Calculated properties

Task: estimate the r2SCAN + spin-orbit coupling result for ZnMnGeO₄ (Pnma).
Answer: magneto-crystalline anisotropy energy density K_MCA 0.033 MJ/m³ and magnetic anisotropy energy (MAE) 0.017 meV per magnetic atom

Q: What does r2SCAN+rVV10 give for BaSnS₂ (Pmc2₁)?
A: The Ba-site Vzz is 5.44 ×10²¹ V/m², the (Vxx − Vyy)/Vzz at the Ba site is 0.90, the absolute value of eQV_zz/h at the barium nucleus is 31.1 MHz, the highest Ba NQR frequency is 17.5 MHz, the Sn-site Vzz is -22.5 ×10²¹ V/m² and the (Vxx − Vyy)/Vzz at the Sn site is 0.16.

Q: What does r²SCAN give for WCr₃B₂ (Fmm2)?
A: The mean atomic volume is 10.2 Å³/atom.

Task: estimate the r2SCAN+rVV10 result for K₃La₂DyTe₆ (C2/m).
Answer: Te 5s orbital occupancy per atom 1.7, normalized first moment of the occupied Te 5s projected density of states about the VBM -9.78 eV, Te 5p orbital occupancy per atom 4.8 and normalized first moment of the occupied Te 5p projected density of states about the VBM -1.37 eV

Q: What does r²SCAN give for amorphous Ni61Ta29Si10 (remark: a learned potential made the glass)?
A: The constant-volume specific heat (harmonic approximation, 100 K) is 0.160 J/g·K, the constant-volume specific heat (harmonic approximation, 150 K) is 0.207 J/g·K, the constant-volume specific heat (harmonic approximation, 200 K) is 0.232 J/g·K, the constant-volume specific heat (harmonic approximation, 250 K) is 0.245 J/g·K, the constant-volume specific heat (harmonic approximation, 300 K) is 0.253 J/g·K and the constant-volume specific heat (harmonic approximation, 400 K) is 0.262 J/g·K.

Task: estimate the r2SCAN+rVV10 with HSE06 band edges result for Sn(100) on BaO-ended BaSnO3(001) (cubic perovskite structure).
Answer: n-SBH -0.54 eV

Q: What does r²SCAN give for YSc₃Zn₈ (P3m1)?
A: The shear modulus μ is 52.2 GPa, the Young's modulus E is 131 GPa, the ν is 0.25, the D_calc is 6.04 g/cm³, the bulk modulus of elasticity is 86.8 GPa and the Ranganathan–Ostoja-Starzewski anisotropy index is 0.00.

Task: estimate the r2SCAN+rVV10 and r2SCAN result for sodium diselenide (P6₃/mmc).
Answer: conduction-band Fröhlich electron–phonon coupling constant 1.02, electron polaron binding energy 24 meV, effective mass of the electron polaron 0.39 m₀, αh 2.33, E_bind of the hole polaron 57 meV and mean LO phonon frequency ωLO 23 meV